Computed values

Formula & Symmetry & Case & Functional & Remark & Result \\
\hline
fluorite ThO2 (111) with a hexagonal Zr5Ge3 (0001) overlayer & - & - & r2SCAN+rVV10 & - & shortest nearest-neighbor distance across the interface 2.11 Å; interface dipole (ID) 1.65 eV \\
Y2ScN3 & P-3m1, No. 164 & self-localized hole & r²SCAN & no self-trapped carrier was found & self-trapping energy E_ST 0.00 eV \\